Calculated properties

r2SCAN shifted to the HSE06 gap predicts that IrCuBa2O6 (I4/m, No. 87) has a n(E ⊥ c) at 589 nm of 4.23 and an index of refraction along c at a wavelength of 589 nm of 2.88.
r2SCAN+rVV10 shifted to the HSE06 gap predicts that C13H8CuN4O6 (P-1, No. 2) has a refractive index nearly perpendicular to (100) at a wavelength of 589 nm of 1.60, a n (λ = 589 nm, E at 13° to b) of 2.57 and a principal index of refraction at λ = 589 nm with vibration direction 29° from c of 2.61.
r2SCAN shifted to the HSE06 gap gives Ba3Pb2(BO3)3Br (C2221) an index of refraction along a at a wavelength of 589 nm of 1.97, a n (E ∥ b, λ = 589 nm) of 1.97 and an index of refraction along c at a wavelength of 589 nm of 1.98.
r2SCAN+rVV10 shifted to the HSE06 gap gives SnBa2SbP (P2_1/m, No. 11) a principal index of refraction at λ = 589 nm with vibration direction 14° from c of 3.52, a n (E ∥ b, λ = 589 nm) of 3.89 and an index of refraction at 589 nm along a principal axis tilted 32° from a of 4.15.
r2SCAN+rVV10 shifted to the HSE06 gap predicts that NpLiK2Se4 (P2/m, No. 10) has a principal index of refraction at λ = 589 nm with vibration direction 42° from c of 2.29, a n (E ∥ b, λ = 589 nm) of 2.46 and an index of refraction at 589 nm along a principal axis tilted 25° from a of 2.83.
r2SCAN+U shifted to the HSE06 gap predicts that GaNiTeO6 (P-31c, No. 163) has a n(E ⊥ c) at 589 nm of 1.38 and an index of refraction along c at a wavelength of 589 nm of 0.63.
r2SCAN+rVV10 shifted to the HSE06 gap predicts that FrAtCl2 (R-3m, No. 166) has a n(E ⊥ c) at 589 nm of 1.79 and an index of refraction along c at a wavelength of 589 nm of 2.40.
r2SCAN shifted to the HSE06 gap gives InBeKF6 (P2_1/m, No. 11) an index of refraction at 589 nm along a principal axis tilted 38° from a of 1.46, a principal index of refraction at λ = 589 nm with vibration direction 15° from c of 1.47 and a n (E ∥ b, λ = 589 nm) of 1.48.
r2SCAN+U shifted to the HSE06 gap gives V3O2(BO3) (P21212) an index of refraction along a at a wavelength of 589 nm of 1.80, a n (E ∥ b, λ = 589 nm) of 1.95 and an index of refraction along c at a wavelength of 589 nm of 1.93.
r2SCAN+rVV10 shifted to the HSE06 gap predicts that C6H5BrN2O (P2_1/c, No. 14) has a principal index of refraction at λ = 589 nm with vibration direction 44° from c of 1.56, a n (E ∥ b, λ = 589 nm) of 1.92 and an index of refraction at 589 nm along a principal axis tilted 36° from a of 2.03.
r2SCAN shifted to the HSE06 gap predicts that TaSr2O3N (Cmcm, No. 63) has an index of refraction along a at a wavelength of 589 nm of 2.13, a n (E ∥ b, λ = 589 nm) of 2.28 and an index of refraction along c at a wavelength of 589 nm of 2.74.
r2SCAN+rVV10 shifted to the HSE06 gap predicts that Zn2CsBr5 (P2_1/m, No. 11) has a n (E ∥ b, λ = 589 nm) of 1.84, an index of refraction along c at a wavelength of 589 nm of 1.88 and a RI (589 nm, ⊥ bc plane) of 1.91.
r2SCAN shifted to the HSE06 gap + SOC predicts that PbYCuSe2S (Cmcm) has an index of refraction along a at a wavelength of 589 nm of 3.87, a n (E ∥ b, λ = 589 nm) of 3.69 and an index of refraction along c at a wavelength of 589 nm of 3.65.
r2SCAN shifted to the HSE06 gap predicts that AuPtRb2O4 (Amm2, No. 38) has an index of refraction along a at a wavelength of 589 nm of 0.00, a n (E ∥ b, λ = 589 nm) of 1.65 and an index of refraction along c at a wavelength of 589 nm of 2.00.
r2SCAN shifted to the HSE06 gap gives Lu3GdS6 (P2_1/m, No. 11) an index of refraction at 589 nm along a principal axis tilted 5° from a of 2.69, a n (E ∥ b, λ = 589 nm) of 2.73 and a refractive index at 589 nm nearly normal to the ab plane of 2.73.
r2SCAN shifted to the HSE06 gap gives HfVP3O12 (R3c, No. 161) a n(E ⊥ c) at 589 nm of 2.19 and an index of refraction along c at a wavelength of 589 nm of 2.10.